Hg3VO2F6 (space group C2/m)
functional: r2SCAN+U+rVV10 shifted to the HSE06 gap
static index of refraction (electronic only): 1.82
optical permittivity ε_opt: 3.32
n(589 nm): 1.86
long-wavelength refractive-index anisotropy: 0.217
Δn at 589 nm: 0.245
direct absorption onset at α = 1 μm⁻¹: 3.15 eV

ordered Sn0.5Si0.5PO4 (space group C2/m)
functional: r2SCAN shifted to the HSE06 gap
static index of refraction (electronic only): 1.81
optical permittivity ε_opt: 3.27
n(589 nm): 1.84
long-wavelength refractive-index anisotropy: 0.035
Δn at 589 nm: 0.035
Abbe value: 39